Computed values

Q: What does PET-OMat-S (machine-learned potential) give for tetragonal PdNiSn4 [No. 123]?
A: The unit cell volume (6 atoms) is 133.4 Å³.

Q: What does r²SCAN give for tetragonal ZrLi [No. 129]?
A: The cell volume V (Z = 2) is 87.03 Å³.

Q: What does r²SCAN give for trigonal Ta3CrGa2C2 [No. 156]?
A: The unit-cell volume is 109.6 Å³ and the number of formula units Z is 1.

Task: estimate the r²SCAN result for PbIn32Sn8S31 [R3].
Answer: unit cell volume (hexagonal axes, 216 atoms) 5959 Å³ and volume per atom 27.59 Å³

Task: estimate the HSE06 result for rhombohedral Cs2KCu3As2 [No. 166].
Answer: unit cell volume (hexagonal axes) 725.6 Å³ and number of atoms in the cell 24

Task: estimate the r²SCAN result for tetragonal Ti2Fe [No. 139].
Answer: cell volume 84.45 Å³ and number of formula units Z 2

Task: estimate the vdW-DF3-opt2 result for Li2(NH3)2Te [C2/m].
Answer: unit cell volume 264.9 Å³ and number of formula units Z 2

Task: estimate the r²SCAN result for rhombohedral Sr2CoAl [No. 160].
Answer: volume of the unit cell (hexagonal axes, Z = 3) 383.4 Å³